At the SevenNet-0 (machine-learned potential) level, Zr3Ge3N8 [#146] shows a cell volume V (hexagonal axes, Z = 3) of 589.1 Å³ and a volume per atom of 14.03 Å³.
According to r²SCAN, V4CrAl3 [#59] has a volume of the unit cell (16 atoms) of 228.8 Å³.
According to GGA-PBEsol, ScAl2N3 [#186] has a volume of the conventional unit cell of 139.8 Å³, a number of formula units Z of 2 and a volume per atom of 11.65 Å³.
At the MACE-MPA-0 (machine-learned potential) level, BaNiBiO6 [P312] shows a unit cell volume of 140.2 Å³ and a number of formula units Z of 1.
At the GGA-PBEsol level, MoW5C3Si3 [#157] shows a cell volume V of 148.9 Å³ and a number of formula units Z of 1.
According to GGA-PBEsol, PtAl4 [I4/m] has a unit-cell volume of 151.2 Å³ and a number of formula units Z of 2.
According to r2SCAN+rVV10, Ag2InAlTe4 [#82] has a unit cell volume (16 atoms) of 509.0 Å³.
According to PET-MAD-S 1.6 (machine-learned potential), In2GaAs2Sb [#44] has a volume of the conventional unit cell (Z = 2) of 341.8 Å³.
According to PET-MAD-S 1.6 (machine-learned potential), RbAsS3 [#71] has a unit cell volume (20 atoms) of 586.1 Å³.
At the rVV10 level, delta-NaAsSe2 shows a unit-cell volume (Z = 16) of 1695 Å³.
According to GGA-PBEsol, In2Ga5P5Sb2 [#160] has a unit cell volume (hexagonal axes, 42 atoms) of 1005 Å³.
According to r²SCAN, Nb3VO8 [#65] has a volume of the unit cell (24 atoms) of 275.6 Å³.
At the r2SCAN+rVV10 level, PdScAlTe5 [#164] shows a conventional cell volume of 461.4 Å³ and a number of atoms in the cell of 16.
At the PBE+U level, MnO [#61] shows a conventional cell volume (16 atoms) of 233.9 Å³.
According to r²SCAN, HfPdSi [#62] has a unit cell volume (Z = 4) of 191.9 Å³ and a volume per atom of 15.99 Å³.
At the rev-vdW-DF2 level, wurtzite BeSe [#186] shows a cell volume (Z = 2) of 68.93 Å³.
At the r²SCAN level, NaAgF6 [#148] shows a volume of the conventional unit cell (hexagonal axes, Z = 3) of 332.9 Å³ and a volume per atom of 13.87 Å³.
At the r²SCAN level, BaCaNH [#186] shows a cell volume V (Z = 2) of 154.8 Å³.
At the r²SCAN level, Zr2PdBi3 [#115] shows a volume of the unit cell (6 atoms) of 145.6 Å³.
At the r²SCAN level, Ga3PN2 [Cmc21] shows a unit cell volume (24 atoms) of 332.5 Å³.
At the r2SCAN+rVV10 level, Mg2BeSe3 [#36] shows a cell volume of 544.6 Å³, a number of formula units Z of 4 and a volume per atom of 22.69 Å³.
According to PET-OMat-S (machine-learned potential), CaTi2InGa3 [#42] has a unit-cell volume (Z = 4) of 537.3 Å³.
According to GGA-PBEsol, BaTiO2S [#123] has a unit cell volume (5 atoms) of 79.55 Å³.
According to GGA-PBEsol, Co2Pd2Ni5 [#12] has a unit-cell volume (Z = 2) of 205.8 Å³.